Calculations on GaSb₅Te₉ in P3m1, #156 with rVV10 yield a ΔHf of -0.12 eV per atom.
Calculations on GaSb₆P₂As₅ in R3m, #160 with SCAN+rVV10 (remark: doubtful: it includes the strain energy of another functional's geometry) yield a ΔHf of 0.21 eV per atom.
Calculations on TiTaPt2 in P4/mmm with DFT (r2SCAN) yield a ΔHf of -0.80 eV per atom.
With DFT (r2SCAN), we obtain for ordered CrSe₀.₅S₀.₅ in P6̄m2, #187 a ΔHf of -0.76 eV per atom.
Calculations on SrNbO2N in Ima2 with DFT (r2SCAN) yield a ΔHf of -2.55 eV per atom.
Calculations on L21 AlZrNi₂ with DFT-PBE yield a ΔHf of -0.61 eV per atom.
With DFT (r2SCAN), we obtain for La7Co3 in P63mc a ΔHf of 0.01 eV per atom.
Calculations on BiSnIn₂ in P4mm, #99 with r²SCAN+rVV10 yield a ΔHf of 0.10 eV per atom.
With optB86b-vdW, we obtain for Ba₄O₃ in Pm3̄m, #221 a ΔHf of -2.30 eV per atom.
With r²SCAN+U, we obtain for Pd₂NiF₆ in P6₃/mcm, #193 a ΔHf of -1.60 eV per atom.
With DFT (r2SCAN), we obtain for In₃AgLa₃Ge₂ in P6̄2m, #189 a ΔHf of -0.71 eV per atom.
Calculations on AlPd₂La in R3̄m, #166 with DFT (r2SCAN) yield a ΔHf of -0.90 eV per atom.
Calculations on Fe₂UGe₂ in I4/mmm, #139 with DFT-PBEsol yield a ΔHf of -0.26 eV per atom.
With r²SCANh, we obtain for Sr15InGe16O48 in Fmm2 a ΔHf of -2.38 eV per atom.
With DFT (r2SCAN), we obtain for Pt3SnS in Pm-3m a ΔHf of 0.19 eV per atom.
With WC, we obtain for AgLaMgNa in F4̄3m, #216 (remark: doubtful: it includes the strain energy of another functional's geometry) a ΔHf of 0.03 eV per atom.